{"formula": "Sr-Rh-Tl compound SrRhTl₆", "sg": "P4/mmm, no. 123", "xc": "DFT-r2SCAN", "total spin moment [μB per formula unit]": 0.00}
{"formula": "strontium vanadium niobium oxide SrV₂Nb₂O₉", "sg": "Aea2, no. 41", "xc": "PBE+U", "total spin moment [μB per formula unit]": 0.00}
{"formula": "sodium lithium titanium boride NaLi₃Ti₄B₁₂", "sg": "R3̄m, no. 166", "xc": "DFT-r2SCAN", "total spin moment [μB per formula unit]": 0.00}
{"formula": "sodium tin telluride NaSn₃Te₄", "sg": "Cmmm, no. 65", "xc": "r2SCAN+rVV10", "total spin moment [μB per formula unit]": 0.00}
{"formula": "WB₃ (tungsten triboride)", "sg": "P6̄m2, no. 187", "xc": "DFT-r2SCAN", "total spin moment [μB per formula unit]": 0.00}
{"formula": "Co-Fe-Pd compound Co₂Fe₅Pd", "sg": "Imm2, no. 44", "xc": "DFT-r2SCAN", "remark": "another spin order may be lower", "total spin moment [μB per formula unit]": 17.63}
{"formula": "Co-Fe compound CoFe", "sg": "Cmmm, no. 65", "xc": "DFT-r2SCAN", "total spin moment [μB per formula unit]": 4.68}
{"formula": "Ca1 Co1 Mo1 O6 Sr1", "sg": "P4₂/m, no. 84", "xc": "DFT-HSE06", "remark": "another spin order may be lower", "total spin moment [μB per formula unit]": 3.0}
{"formula": "Ni-Ag compound Ni₃Ag", "sg": "Pm3̄m, no. 221", "xc": "BLYP", "remark": "another spin order may be lower", "total spin moment [μB per formula unit]": 1.61}
{"formula": "B1 F2 O3 P1", "sg": "Cc, no. 9", "xc": "DFT-r2SCAN", "total spin moment [μB per formula unit]": 0.00}
{"formula": "O5 Si1 V2", "sg": "Fddd, no. 70", "xc": "r2SCAN+U", "total spin moment [μB per formula unit]": 0.00}
{"formula": "tantalum molybdenum carbide Ta₂MoC₃", "sg": "P6₃/mmc, no. 194", "xc": "DFT-r2SCAN", "total spin moment [μB per formula unit]": 0.00}